Calculations on Ti3N2 (R-3c) with r²SCAN+DMFT at 600 K with no U on the anions, paramagnetic, from the conductivity under 0.5 eV yield a plasma energy of the conductivity under 0.5 eV by DMFT of 3.76 eV.